AlSiCN in P3m1 by r²SCAN → crystallographic density D_x 3.24 g cm⁻³, formation energy ΔE_cp relative to the most competing phases 38 meV/atom, cohesive energy 6.09 eV per atom
Lu3S4(1 0 0) slab in Cmmm by r²SCAN → work function Φ 3.54 eV
MgSeO4 (magnesium selenate) in Pnma, p-type transport by HSE06 with spin–orbit coupling → thermopower at 600 K for a doping level of 1e+18 cm⁻³ 758 μV K⁻¹, thermopower at 600 K for a doping level of 1e+19 cm⁻³ 560 μV K⁻¹, thermopower at 600 K for a doping level of 1e+20 cm⁻³ 362 μV K⁻¹, thermopower at 600 K for a doping level of 1e+21 cm⁻³ 171 μV K⁻¹
Hf2CSb in R-3m, N_C, 1 in 7 by PBEsol → energy of substitution -1.26 eV
Ba2MnAs2O8 in P-1 by HSE06 → calculated bandgap energy 3.78 eV
InNi2Mg in P63/mmc by r²SCAN → absolute value of eQV_zz/h at the nickel nucleus 0.676 MHz, highest Ni NQR frequency 0.338 MHz, EFG V_zz (In) -8.83 ×10²¹ V/m², η of the EFG at In 0.00, absolute value of eQV_zz/h at the indium nucleus 165 MHz, highest In NQR frequency 27.5 MHz
Ag3Mo2O8 in Cmce by r²SCAN → average Bader volume of Ag 16.7 Å^3, average Bader volume of Mo 11.4 Å^3, average Bader volume of O 15.1 Å^3
ZrGd3O in P-4m2, -4.5% uniaxial strain along [001], other dimensions held by r²SCAN → net magnetization 0.00 μB per atom